DFT results

- BaSc$_2$Bi$_2$O in P4/mmm: r2SCAN+rVV10 states at the Fermi level 0.15 per eV per atom
- Mn$_2$FeNiN in P4/mmm: DFT-r2SCAN states at the Fermi level 0.34 per eV per atom
- TiRhIrAl in F-43m: DFT-r2SCAN states at the Fermi level 0.50 per eV per atom
- Ti4NbN in C2/c: DFT-r2SCAN states at the Fermi level 0.74 per eV per atom
- C15 Laves phase CeMg$_2$ in Fd$\bar{3}$m: DFT-r2SCAN states at the Fermi level 0.94 per eV per atom
- CoPtZn$_2$ in P4/mmm: DFT-r2SCAN states at the Fermi level 0.29 per eV per atom
- YRh$_3$B$_2$ in P6/mmm: DFT-r2SCAN states at the Fermi level 0.36 per eV per atom
- SrNi$_4$C in P6/mmm: DFT-r2SCAN states at the Fermi level 0.59 per eV per atom